DFT results

Q: What does r2SCAN give for Zr3C2N (P-3m1, #164)?
A: The energy above the convex hull is 2 meV/atom, the cohesive energy Ec is 7.55 eV atom⁻¹, the total DOS at the Fermi energy is 0.17 per eV per atom, the γ_band is 2.40 mJ/(mol K²) and the crystallographic density Dx is 6.76 g/cm3.

Q: What does r2SCAN give for GaMn4Ge3 (R3, #146)?
A: The energy above the convex hull is 90 meV/atom, the cohesive energy Ec is 3.51 eV atom⁻¹, the total DOS at the Fermi energy is 0.56 per eV per atom, the γ_band is 10.56 mJ/(mol K²) and the crystallographic density Dx is 7.28 g/cm3.

Q: What does r2SCAN give for Zr2V2SnSi (P4mm)?
A: The energy above the convex hull is 70 meV/atom, the cohesive energy Ec is 5.35 eV atom⁻¹, the total DOS at the Fermi energy is 0.45 per eV per atom, the γ_band is 6.30 mJ/(mol K²), the crystallographic density Dx is 6.58 g/cm3 and the formation enthalpy with spin-orbit coupling is -0.573 eV atom⁻¹.

Task: estimate the r2SCAN result for GaZnAuAg (F-43m, #216).
Answer: energy above the convex hull 96 meV/atom, cohesive energy Ec 2.72 eV atom⁻¹, total DOS at the Fermi energy 0.19 per eV per atom, γ_band 1.80 mJ/(mol K²), crystallographic density Dx 11.33 g/cm3 and formation enthalpy with spin-orbit coupling -0.075 eV atom⁻¹